Simulation summary

With r²SCAN+rVV10 with HSE06 band edges, we obtain for I4/mmm Bi2O2Se(103) on Pm-3m SrTiO3(110) a valence band lineup (Bi₂O₂Se measured from SrTiO₃) of 1.68 eV.

With r2SCAN meta-GGA, we obtain for AgScTe₂O₆ (P3̄m1) a theoretical smallest direct gap of 3.19 eV.

With r²SCAN with HSE06 band edges, we obtain for the V_S defect in Zn₃Mg₂SeS₄ (I4̄m2) (site 4f at 0 0.5 0.05) (remark: further charges may be stable) a zero-phonon line for electron capture in charge state +1 of 1.91 eV, a Franck–Condon shift for electron capture at charge +1 of 1.20 eV, an average phonon energy for electron capture in charge state +1 of 15 meV, a Huang–Rhys factor (lower bound) for electron capture in the +1 charge state of 78.1, a configuration-coordinate crossing-point barrier for electron capture by the +1 charge state of 0.10 eV and a vertical emission energy for radiative electron capture by the +1 state of 0.71 eV.

Calculations on Al₂Ca₃Si₂ (Immm) with r2SCAN meta-GGA yield an ε″ (interband, 3 eV) of 12 and an ε″ (interband, 5 eV) of 5.8.

Calculations on p-type transport in gallia (Pbcn) with r²SCAN + SOC yield a maximum PF/τ at 300 K of 38 ×10¹⁰ W/(m K² s), a maximum PF/τ at 600 K of 46 ×10¹⁰ W/(m K² s) and a maximum PF/τ at 900 K of 46 ×10¹⁰ W/(m K² s).

Calculations on Am₃Cr₄LaO₁₂ (Pm) with r²SCAN+U yield an average La Bader charge of 2.14 e, an average Cr Bader charge of 1.86 e, an average Am Bader charge of 2.08 e and an average O Bader charge of -1.32 e.

With r2SCAN meta-GGA, we obtain for a (101) slab of IrNiY₂ (P2₁/m) (no spin) a surface energy γ of 1.29 J m⁻².

With r2SCAN meta-GGA, we obtain for Pd₄ZrHf₂Sb₄ (Pm) a main component V_zz of the EFG tensor at Zr of -2.30 ×10²¹ V/m², an electric field gradient asymmetry η at the zirconium nucleus of 0.75, a modulus of the zirconium nuclear quadrupole coupling e²Qq/h of 9.80 MHz and a maximum zirconium nuclear quadrupole resonance (NQR) frequency of 2.70 MHz.

With r2SCAN meta-GGA, we obtain for SnTiO₄ (I4₁md) an optical permittivity ε_opt of 5.36, an ionic permittivity of 94.8, a refractive index of 2.32, a linear birefringence of 0.152, a reflectivity below the band gap of 0.157 and an electronic dipole polarizability of 9.57 Å³ per formula unit.

Calculations on Ca3Pd4Sn2 (C2/m) with r2SCAN meta-GGA yield an absorption cross section per particle volume (C_abs/V) for a small sphere immersed in water, 400 to 700 nm of 31 μm²/μm³ and an absorption cross section per particle volume (C_abs/V) for a small sphere immersed in water, 700 to 1350 nm of 5.0 μm²/μm³.

Calculations on Os₂BaP₂ (I4/mmm) with r2SCAN meta-GGA yield a real part of the relative permittivity at 633 nm of 1.2 and an optical dielectric constant (imaginary part, 633 nm) of 13.

Calculations on SrNi4Ga6 (P-6m2) with r2SCAN meta-GGA yield a theoretical E_g of 0.00 eV.

Calculations on La5Sb2 (C2/c) with r²SCAN+rVV10 yield a main component V_zz of the EFG tensor at Sb of 7.19 ×10²¹ V/m², an electric field gradient asymmetry η at the antimony nucleus of 0.61, a modulus of the antimony nuclear quadrupole coupling e²Qq/h of 94.4 MHz and a maximum antimony nuclear quadrupole resonance (NQR) frequency of 26.6 MHz.

With DFT (PBEsol), we obtain for Ta3Nb4C2N5 (R3m) an atomic volume of 10.7 Å3/atom.

Calculations on ZnPtRhMn (F4̄3m) with r2SCAN meta-GGA (remark: without LO-TO splitting) yield a highest optical phonon frequency at Γ of 233 1/cm.

Calculations on Zn₂HgMgS₄ (I4̄2m) with r2SCAN meta-GGA yield a frequency of the highest phonon mode of 400 1/cm, a highest zone-centre LO frequency of 400 1/cm, an average phonon frequency of 205 1/cm, an equivalent Debye temperature for the first phonon frequency moment of 393 K, a width of the largest phonon bandgap of 25 1/cm and an energy of zero-point lattice vibrations of 38.1 meV/atom.

Calculations on In₄Y₃LaS₁₂ (Pm) with r²SCAN+SOC (remark: doubtful: the cell and its end members may not have kept one structure) yield an excess enthalpy over a mechanical mixture of Pnma YInS₃ and Pnma LaInS₃ of 2.865 meV/atom.

With r²SCAN+D3(BJ), we obtain for C₈H₁₀ (P2₁/c) (at 2 GPa) an electron band mass of 1.77 mₑ.

With PET-MAD-S 1.6 (machine-learned potential), we obtain for hexagonal magnesium boronitride (+1.5% biaxial strain in the (0001) plane) a lowest optical phonon frequency at Γ (imaginary shown as negative) of 56.23 1/cm.

With r²SCAN+rVV10, we obtain for W2MoTe2Se4 (P3m1) an average Bader volume of W of 15.3 Å3, an average Bader volume of Mo of 14.2 Å3, an average Bader volume of Te of 27.9 Å3 and an average Bader volume of Se of 26.3 Å3.

Calculations on TiLiRbTe₃ (P2₁/m) with r²SCAN+rVV10 yield an average Bader volume of Rb of 29.2 Å3, an average Bader volume of Li of 3.8 Å3, an average Bader volume of Ti of 11.3 Å3 and an average Bader volume of Te of 45.9 Å3.

With HSE06 hybrid DFT, we obtain for Chevrel-phase MgMo3Se4 (P-1) a theoretical smallest direct gap of 2.05 eV.

With vdW-DF, we obtain for Ag₂CuMg₃ (P4/mmm) an atomic volume of 18.3 Å3/atom.

Calculations on Au₄CuSr₂Ge₃ (P4̄m2) with r2SCAN meta-GGA yield an ε″ (interband, 3 eV) of 8.5 and an ε″ (interband, 5 eV) of 6.0.